First-principles data

- AgGeNbO5 (C2/c): r2SCAN+SOC spin-orbit-induced spin splitting in the valence band 0.00 meV, valence-band spin-splitting coefficient α 0.00 eV Å, conduction band spin-splitting energy 0.00 meV, conduction band spin splitting parameter α_c 0.00 eV Å
- KFr4Br5 (I4/m, tetragonal): r2SCAN+SOC spin-orbit-induced spin splitting in the valence band 0.00 meV, valence-band spin-splitting coefficient α 0.00 eV Å, conduction band spin-splitting energy 0.00 meV, conduction band spin splitting parameter α_c 0.00 eV Å
- Ta2Sr4O9 (P2_1/c, monoclinic): r2SCAN+SOC spin-orbit-induced spin splitting in the valence band 0.00 meV, valence-band spin-splitting coefficient α 0.00 eV Å, conduction band spin-splitting energy 0.00 meV, conduction band spin splitting parameter α_c 0.00 eV Å
- Sr3(BO3)2 (Pnnm): r2SCAN+SOC spin-orbit-induced spin splitting in the valence band 0.00 meV, valence-band spin-splitting coefficient α 0.00 eV Å, conduction band spin-splitting energy 0.00 meV, conduction band spin splitting parameter α_c 0.00 eV Å